Simulation summary

We ran perturbation theory (r2SCAN) on molybdenum ditelluride [R3̄m] (temperature: 600, bands: hse06, carriers: electrons, doping: 19) and found that its high-frequency dielectric constant ε_∞ used in the AMSET calculation is 15.2.
We ran perturbation theory (r2SCAN) on BiInTe [Pnma] (temperature: 600, bands: hse06, carriers: electrons, doping: 19) and found that its high-frequency dielectric constant ε_∞ used in the AMSET calculation is 13.0.
When gallium(III) nitride is calculated with perturbation theory (r2SCAN), the high-frequency dielectric constant ε_∞ used in the AMSET calculation is 5.4.